Calculated properties

## CdHg2MgS4 (space group No. 121)
r2SCAN+rVV10 results
C_V at 50 K: 70.4 J/(mol K)
C_V at 100 K: 117.6 J/(mol K)
C_V at 200 K: 167.2 J/(mol K)
C_V at 298 K: 183.2 J/(mol K)
C_V at 600 K: 195.2 J/(mol K)
C_V at 1000 K: 197.6 J/(mol K)

## Ti2MoRh (space group P4/mmm)
r2SCAN results
E_hull: 26 meV atom⁻¹
cohesive energy per atom: 5.65 eV/atom
DOS at E_F: 0.82 per eV per atom
bare electronic specific heat coefficient γ: 7.68 mJ/(mol K²)
density ρ: 8.07 g/cm³

## melt-quenched amorphous aluminum hafnium oxynitride (Al0.75Hf0.25O1.349N0.184)
r2SCAN+rVV10 results
remark: a learned potential made the glass
vibrational entropy at 300 K: 1.78 k_B per atom
zero point energy E_ZP: 85.0 meV atom⁻¹

## Ag4Al5Ba2Li (space group No. 38)
r2SCAN results
E_hull: 3 meV atom⁻¹
cohesive energy per atom: 3.22 eV/atom
DOS at E_F: 0.39 per eV per atom
bare electronic specific heat coefficient γ: 11.0 mJ/(mol K²)
density ρ: 5.30 g/cm³

## ZnZr2 (space group No. 139)
r2SCAN results
vibrational entropy at 50 K: 13.5 J/(mol K)
vibrational entropy at 100 K: 42.0 J/(mol K)
vibrational entropy at 200 K: 85.2 J/(mol K)
vibrational entropy at 298 K: 113.4 J/(mol K)
vibrational entropy at 600 K: 164.7 J/(mol K)
vibrational entropy at 1000 K: 202.5 J/(mol K)

## NbVFe (space group Imma)
r2SCAN results
E_hull: 18 meV atom⁻¹
cohesive energy per atom: 5.32 eV/atom
DOS at E_F: 0.80 per eV per atom
bare electronic specific heat coefficient γ: 5.61 mJ/(mol K²)
density ρ: 7.77 g/cm³

## melt-quenched amorphous Se0.79As0.11Sb0.1
r2SCAN+rVV10 results
remark: a learned potential made the glass
vibrational entropy at 300 K: 5.30 k_B per atom
zero point energy E_ZP: 24.0 meV atom⁻¹

## C2NbV2 (space group No. 166)
PBEsol+DMFT results
Sommerfeld coefficient: 7.530 mJ/(mol K²)

## Ga2LaScZn2 (space group No. 164)
r2SCAN results
E_hull: 0.0 meV atom⁻¹
cohesive energy per atom: 3.39 eV/atom
DOS at E_F: 0.54 per eV per atom
bare electronic specific heat coefficient γ: 7.62 mJ/(mol K²)
density ρ: 6.23 g/cm³

## Cr3RbS5 (space group No. 12)
r2SCAN results
vibrational entropy at 50 K: 18.0 J/(mol K)
vibrational entropy at 100 K: 64.8 J/(mol K)
vibrational entropy at 200 K: 162.9 J/(mol K)
vibrational entropy at 298 K: 238.5 J/(mol K)
vibrational entropy at 600 K: 385.2 J/(mol K)
vibrational entropy at 1000 K: 498.6 J/(mol K)

## MnFePd3 (space group C2/m)
r2SCAN results
E_hull: 41 meV atom⁻¹
cohesive energy per atom: 4.32 eV/atom
DOS at E_F: 0.48 per eV per atom
bare electronic specific heat coefficient γ: 5.60 mJ/(mol K²)
density ρ: 9.90 g/cm³

## Janus SSeSn
r2SCAN+rVV10 results
C_V at 50 K: 21.0 J/(mol K)
C_V at 100 K: 45.9 J/(mol K)
C_V at 200 K: 64.8 J/(mol K)
C_V at 298 K: 69.9 J/(mol K)
C_V at 600 K: 73.5 J/(mol K)
C_V at 1000 K: 74.4 J/(mol K)

## Y2PdAg (space group P4/mmm), -1% biaxial strain in the (110) plane
PBEsol+DMFT results
Sommerfeld coefficient: 7.736 mJ/(mol K²)

## Co4Nb4Si7 (space group No. 139)
r2SCAN results
E_hull: 0.0 meV atom⁻¹
cohesive energy per atom: 5.79 eV/atom
DOS at E_F: 0.50 per eV per atom
bare electronic specific heat coefficient γ: 17.7 mJ/(mol K²)
density ρ: 6.92 g/cm³

## CuAl
r2SCAN results
(V_compound − V_elements)/V_elements: 0.08 %
enthalpy of formation from the elements: -46.00 kJ/mol
formation energy relative to competing phases: -6.32 kJ/mol
elastic modulus (E): 196.000 GPa
bulk elastic modulus: 126.7 GPa
rigidity modulus: 78.9 GPa

## IrLaPRhSn (space group No. 129), (100) facet, 4.1 Å film
PBEsol+DMFT results
Sommerfeld coefficient: 7.710 mJ/(mol K²)

## Zr5Ru (space group C2/m)
PBEsol+DMFT results
Sommerfeld coefficient: 18.750 mJ/(mol K²)

## Bi2In2SbSr2 (space group No. 12)
r2SCAN+rVV10 results
E_hull: 130 meV atom⁻¹
cohesive energy per atom: 3.02 eV/atom
DOS at E_F: 0.30 per eV per atom
bare electronic specific heat coefficient γ: 5.04 mJ/(mol K²)
density ρ: 6.76 g/cm³
ΔE_f with SOC: -0.580 eV/atom

## BaSb2Sn2 (space group No. 139)
r2SCAN+rVV10 results
E_hull: 91 meV atom⁻¹
cohesive energy per atom: 3.40 eV/atom
DOS at E_F: 0.50 per eV per atom
bare electronic specific heat coefficient γ: 5.95 mJ/(mol K²)
density ρ: 6.26 g/cm³
ΔE_f with SOC: -0.455 eV/atom

## CoHf2P4Sr (space group No. 12)
PET-OMat, harmonic, at constant volume, on a structure that the potential relaxed and DFT didn't results
lattice specific heat C_v at 298 K (harmonic phonons, ML potential): 180.8 J/(mol K)

## AlAu3Sr4 (space group No. 25)
r2SCAN results
E_hull: 39 meV atom⁻¹
cohesive energy per atom: 3.28 eV/atom
DOS at E_F: 0.72 per eV per atom
bare electronic specific heat coefficient γ: 13.60 mJ/(mol K²)
density ρ: 6.60 g/cm³
ΔE_f with SOC: -0.657 eV/atom

## Al2B6Zr (space group No. 166)
r2SCAN results
α_V/3 (300 K): 9.852 ppm/K
mode-averaged Grüneisen parameter at room temperature: 1.950
heat capacity at room temperature under constant pressure: 150.93 J/(mol K)
entropy at 298.15 K: 125.28 J/(mol K)

## Ba2RhAuGa (space group P4/nmm)
r2SCAN results
E_hull: 26 meV atom⁻¹
cohesive energy per atom: 3.84 eV/atom
DOS at E_F: 0.45 per eV per atom
bare electronic specific heat coefficient γ: 5.30 mJ/(mol K²)
density ρ: 6.84 g/cm³
ΔE_f with SOC: -0.676 eV/atom

## Ag2RhTi (space group No. 139), at 4.5 GPa
PBEsol+DMFT results
Sommerfeld coefficient: 4.552 mJ/(mol K²)